Calculated properties

At the GGA-PBEsol level, half-Heusler LiInSn [F-43m] shows a unit cell volume (Z = 4) of 296.5 Å³.

According to r2SCAN+rVV10, VPbCsSe$_4$ [P2$_1$2$_1$2$_1$] has a unit cell volume (Z = 4) of 878.6 Å³.

According to r2SCAN meta-GGA, Ga2Al5Sb7 [R3m] has a unit cell volume (hexagonal axes, 42 atoms) of 1233 Å³.

According to HSEsol, Sn$_3$Ag$_3$Ge$_2$P$_6$ [I$\bar{4}$3m] has a unit cell volume (Z = 4) of 1206 Å³.

At the PET-OMat-S (machine-learned potential) level, AgNi [R$\bar{3}$m] shows a unit cell volume (hexagonal axes) of 85.27 Å³ and a number of atoms in the cell of 6.

According to SevenNet-l3i5 (machine-learned potential), ZrSiC$_2$ [P6$_3$mc] has a unit cell volume (Z = 2) of 110.8 Å³.

According to PET-OMat-S+D3(BJ) (machine-learned potential), ordered W$_{0.5}$Mo$_{0.5}$Se$_2$ [P$\bar{6}$m2] has a unit cell volume (6 atoms) of 119.3 Å³.

According to r2SCAN+rVV10, PaRb$_2$Po$_3$ [C2/m] has a unit cell volume of 1037 Å³ and a number of formula units Z of 4.

At the rev-vdW-DF2 level, Mo$_2$ZrSe$_6$ [P$\bar{3}$1c] shows a unit cell volume (18 atoms) of 385.3 Å³ and a volume per atom of 21.41 Å³.

At the GGA-PBEsol level, MgScGaSnN4 [Pm] shows a unit cell volume (Z = 1) of 106.6 Å³ and a volume per atom of 13.33 Å³.

At the r2SCAN meta-GGA level, CsAuO2 [Im-3m] shows a unit cell volume of 985.9 Å³ and a number of formula units Z of 12.

According to r2SCAN meta-GGA, CuSrF$_4$ [I4/mcm] has a unit cell volume of 339.9 Å³ and a number of atoms in the cell of 24.

At the sX-LDA level, Al2NP [Pmn21] shows a unit cell volume of 112.3 Å³ and a number of formula units Z of 2.

At the HSE06 hybrid DFT level, SnTi$_2$Sr$_2$O$_8$ [C2/m] shows a unit cell volume (Z = 2) of 360.5 Å³.

At the MACE-MPA-0 (machine-learned potential) level, L12 Pd3Pt [Pm-3m] shows a unit cell volume (4 atoms) of 61.69 Å³.

According to GGA-PBEsol, ordered Si$_{1.5}$Ge$_{0.5}$C [P3m1] has a unit cell volume (12 atoms) of 155.7 Å³.

At the GGA-PBEsol level, CoMoVTi [Imm2] shows a unit cell volume of 105.7 Å³, a number of formula units Z of 2 and a volume per atom of 13.21 Å³.

At the GGA-PBEsol level, Mo$_3$NbTi$_2$ [C2/m] shows a unit cell volume of 189.3 Å³, a number of atoms in the cell of 12 and a volume per atom of 15.77 Å³.

According to PBE+D3(BJ)-ATM, rutile titanium(IV) oxide [P4$_2$/mnm] has a unit cell volume of 62.90 Å³ and a number of atoms in the cell of 6.

At the r2SCAN+rVV10 level, In$_2$MnF$_6$ [P$\bar{1}$] shows a unit cell volume (Z = 1) of 121.6 Å³.

According to r2SCAN meta-GGA, TlNa$_3$F$_6$ [P2$_1$/c] has a unit cell volume of 277.2 Å³, a number of formula units Z of 2 and a volume per atom of 13.86 Å³.

According to DFT-LDA, CaCuO2 [P4/mmm] has a unit cell volume (Z = 1) of 44.38 Å³.

At the SevenNet-l3i5 (machine-learned potential) level, B2 PtTi [Pm$\bar{3}$m] shows a unit cell volume of 32.15 Å³ and a number of formula units Z of 1.

At the SevenNet-l3i5+D3(BJ) (machine-learned potential) level, Hf3SiO8 [I-42m] shows a unit cell volume of 252.9 Å³, a number of atoms in the cell of 24 and a volume per atom of 10.54 Å³.